* La$_4$Pb$_3$GeO$_4$ (I4mm): HSE12s+SOC unit cell volume 560.5 Å³, number of atoms in the cell 24